Compound & Symmetry & Theory & Average volume per atom [Å3/atom] \\
\hline
intermetallic HfZrFe$_2$ & Fm$\bar{3}$m, no. 225 & r2SCAN & 15.8 \\